Computed values

r2SCAN+D3(BJ) gives rhombohedral bismuth selenobromide (BiSeBr) (R3m) a unit cell volume (hexagonal axes, 9 atoms) of 288.2 Å³.

DFT (r2SCAN) predicts that Lu3C2H (Immm) has a unit cell volume (12 atoms) of 178.4 Å³ and a volume per atom of 14.87 Å³.

PET-OMat-S (machine-learned potential) gives rhombohedral NiMo3 (R-3m) a unit cell volume (hexagonal axes) of 176.1 Å³ and a number of atoms in the cell of 12.

Tersoff (force field) gives 14H-silicon carbide a unit cell volume of 274.3 Å³ and a number of formula units Z of 14.

r2SCAN+SOC gives VWRh6 (P4/mmm) a unit cell volume of 110.2 Å³ and a number of formula units Z of 1.

r2SCAN+SOC gives hexagonal Hf2GaC (P63/mmc) a unit cell volume of 129.4 Å³ and a number of formula units Z of 2.

DFT (r2SCAN) predicts that Fe2Ir (Cmcm) has a unit cell volume of 156.5 Å³ and a number of formula units Z of 4.

hybrid DFT (HSE06) predicts that rhombohedral Mg4Pd3Zn (R-3m) has a unit cell volume (hexagonal axes, Z = 3) of 391.7 Å³.

DFT (PBEsol) predicts that rhombohedral TaNbCuAl3 (R3m) has a unit cell volume (hexagonal axes) of 266.4 Å³ and a number of formula units Z of 3.

SCAN+rVV10 gives monoclinic NbVO5 (P21/m) (remark: doubtful: the cell isn't fully relaxed) a unit cell volume of 165.5 Å³ and a number of formula units Z of 2.

PET-MAD-S 1.6 (machine-learned potential) predicts that rhombohedral SbTe3 (R3m) has a unit cell volume (hexagonal axes) of 378.3 Å³, a number of atoms in the cell of 12 and a volume per atom of 31.52 Å³.

DFT (r2SCAN) gives monoclinic vanadium dioxyfluoride (VO2F) (Cc) a unit cell volume of 195.2 Å³, a number of atoms in the cell of 16 and a volume per atom of 12.20 Å³.

DFT (r2SCAN) gives LiCaAlF6 (P-31c) a unit cell volume of 207.9 Å³, a number of atoms in the cell of 18 and a volume per atom of 11.55 Å³.

DFT (r2SCAN) predicts that orthorhombic La3Rh2CdGa2 (Amm2) has a unit cell volume of 383.7 Å³ and a number of formula units Z of 2.

r2SCAN+U+rVV10 predicts that rhombohedral Na2TlMnI6 (R3) has a unit cell volume (hexagonal axes) of 1099 Å³ and a number of formula units Z of 3.

DFT (r2SCAN) gives orthorhombic Ho2NiSn6 (Cmmm) a unit cell volume (18 atoms) of 429.3 Å³ and a volume per atom of 23.85 Å³.